Al2Se3 in Cc, bromine replacing selenium, at (0.14, 0.42, 0.36) on Wyckoff site 4a, growth optimized to form this defect; r2SCAN+rVV10 with HSE06 band edges; defect formation enthalpy with the Fermi energy at midgap: 0.39 eV
In2AlAs3 in I-4m2, arsenic antisite on the aluminum site, growth conditions giving the lowest defect formation energy; r2SCAN+rVV10 with HSE06 band edges; defect formation enthalpy with the Fermi energy at midgap: 1.22 eV
Cu2CdGeTe2Se2 in C2, Er on Cd's site, in the growth that favours it most; r2SCAN+rVV10 with HSE06 band edges; defect formation enthalpy with the Fermi energy at midgap: 1.81 eV
ordered Mg0.5Cd0.5Te in P-4m2, tellurium self-interstitial, growth conditions giving the lowest defect formation energy; r2SCAN+rVV10 with HSE06 band edges; defect formation enthalpy with the Fermi energy at midgap: 1.62 eV
Ge, iodine on a lattice site, growth conditions giving the lowest defect formation energy; r2SCAN with HSE06 band edges (remark: further charges may be stable); defect formation enthalpy with the Fermi energy at midgap: 4.71 eV
ZnSO4 in Pnma, zinc self-interstitial, growth conditions giving the lowest defect formation energy; r2SCAN with HSE06 band edges (remark: further charges may be stable; By its imaginary polar vibration the perfect crystal would distort at 0 K, and these numbers are for the undistorted form); defect formation enthalpy with the Fermi energy at midgap: 1.37 eV
CdSiAsP in Cc, niobium replacing silicon, growth conditions giving the lowest defect formation energy; r2SCAN with HSE06 band edges; defect formation enthalpy with the Fermi energy at midgap: 2.38 eV
rhombohedral GeTe, tellurium self-interstitial, growth conditions giving the lowest defect formation energy; r2SCAN+rVV10 with HSE06 band edges; defect formation enthalpy with the Fermi energy at midgap: 2.92 eV
BaAgScTe2Se in Cmcm, selenium vacancy, growth conditions giving the lowest defect formation energy; r2SCAN+rVV10 with HSE06 band edges (remark: further charges may be stable; By its imaginary polar vibration the perfect crystal would distort at 0 K, and these numbers are for the undistorted form); defect formation enthalpy with the Fermi energy at midgap: 1.14 eV
CdGaSbS in R3m, sulfur antisite on the antimony site, growth conditions giving the lowest defect formation energy; r2SCAN+rVV10 with HSE06 band edges; defect formation enthalpy with the Fermi energy at midgap: 0.71 eV
CuAu-ordered CuAlS2, aluminum antisite on the copper site, growth conditions giving the lowest defect formation energy; r2SCAN with HSE06 band edges (remark: further charges may be stable); defect formation enthalpy with the Fermi energy at midgap: 2.05 eV
chalcopyrite AgGaS2 in I-42d, Ga on Ag's site, in the growth that favours it most; r2SCAN with HSE06 band edges (remark: further charges may be stable); defect formation enthalpy with the Fermi energy at midgap: 1.00 eV
Cu2Al2Te3Se in C2, Al vacancy, in the growth that favours it most; r2SCAN+rVV10 with HSE06 band edges (remark: further charges may be stable); defect formation enthalpy with the Fermi energy at midgap: 1.24 eV
Ti2Ni2GaSb in I-42d, tellurium replacing antimony, growth conditions giving the lowest defect formation energy; r2SCAN with HSE06 band edges (remark: further charges may be stable); defect formation enthalpy with the Fermi energy at midgap: -0.01 eV
Bi2Te2O5(TeO3)2 in P2_1/c, oxygen vacancy, Wyck. 4e, frac. coords 0.06 0.65 0.34, defect's lowest-energy growth limit; r2SCAN with HSE06 band edges; defect formation enthalpy with the Fermi energy at midgap: 1.03 eV
AgGaTeSe in Cc, Si on Ga's site, in the growth that favours it most; r2SCAN+rVV10 with HSE06 band edges (remark: further charges may be stable); defect formation enthalpy with the Fermi energy at midgap: 0.71 eV